compound	symmetry	functional	energy above the convex hull [meV per atom]	cohesive energy Ec [eV atom⁻¹]	total DOS at the Fermi energy [per eV per atom]	bare electronic specific heat coefficient γ [mJ/(mol K²)]	crystallographic density Dx [g/cc]
Cs3Cd4F12	Im-3m	r2SCAN meta-GGA	27	3.41	0.33	14.6	5.18